pyrochlore Lu$_{2}$O$_{7}$Sn$_{2}$ was studied in r2SCAN+U, where its net moment equals 0.00 μB/formula unit.